B$_{2}$O$_{5}$Sn in C2, neutral O-site vacancy, oxygen-rich environment
functional: r2SCAN
defect formation energy: 3.69 eV